Calculated properties

## ScCrC2 (P63/mmc)
r2SCAN meta-GGA results
unit-cell volume (8 atoms): 83.20 Å³

## In1 O6 Sc1 Sn1 Sr1 (R3)
HSE06 hybrid DFT results
cell volume V (hexagonal axes): 397.8 Å³
number of formula units Z: 3

## plutonium fluoride PuF4 (Fmmm)
r2SCAN+rVV10 results
volume of the unit cell: 250.4 Å³
number of formula units Z: 4

## intermetallic Sc3IrCu2Al3 (P-62m)
r2SCAN meta-GGA results
unit cell volume (9 atoms): 152.8 Å³
volume per atom: 16.98 Å³

## bismuth cobalt telluride BiCoTe (P213)
r2SCAN meta-GGA results
unit cell volume (12 atoms): 259.8 Å³
volume per atom: 21.65 Å³

## Ce1 O1 Sb1 Zn1 (P4/nmm)
PET-OMat-S (machine-learned potential) results
unit cell volume: 164.7 Å³
number of formula units Z: 2

## Y5ZrN4 (C2/m)
r2SCAN meta-GGA results
unit cell volume: 349.0 Å³
number of formula units Z: 2
volume per atom: 17.45 Å³

## intermetallic BaIr2Al2 (P4/nmm)
r2SCAN+rVV10 results
cell volume V: 200.7 Å³
number of atoms in the cell: 10

## intermetallic Zr3Fe2Cu (P4/mmm)
MACE-MPA-0 (machine-learned potential) results
cell volume (Z = 1): 99.42 Å³

## As3 Ga2 H3 Mg1 Se1 (Cmc21)
r2SCAN meta-GGA results
unit cell volume: 821.2 Å³
number of atoms in the cell: 40
volume per atom: 20.53 Å³

## SrLa2Hf3O9 (P-3m1)
SevenNet-0 (machine-learned potential) results
volume of the conventional unit cell (15 atoms): 213.2 Å³
volume per atom: 14.22 Å³

## copper aluminum chromium selenide CuAlCr2Se6 (R3)
DFT (PBEsol) results
unit cell volume (hexagonal axes): 568.6 Å³
number of atoms in the cell: 30

## Bi (Fm-3m)
r2SCAN+rVV10 results
volume of the unit cell: 123.6 Å³
number of atoms in the cell: 4

## Ag1 F2 H1 (R-3m)
DFT-LDA results
unit cell volume (hexagonal axes): 159.1 Å³
number of atoms in the cell: 12

## ZrTiAg8 (C2/m)
r2SCAN+D3(BJ) results
cell volume V (20 atoms): 343.6 Å³

## chalcopyrite CuInSe2 (I-42d)
PET-OMat-S (machine-learned potential) results
cell volume (Z = 4): 405.8 Å³